Computed values

Crystal; Space group; Theory; Calculated energy gap [eV]
Th₂Y; I4/mmm; r2SCAN; 0.00